Computed values

β-Al0.5In0.25Ga1.25O3/β-Al0.25Ga1.75O3 on β-Ga2O3(001) by a dielectric-dependent hybrid+SOC -> conduction band offset ΔEc (positive if lower in β-Al0.5In0.25Ga1.25O3) -0.003 eV, calculated bandgap of β-Al0.5In0.25Ga1.25O3 5.159 eV, calculated bandgap of β-Al0.25Ga1.75O3 5.231 eV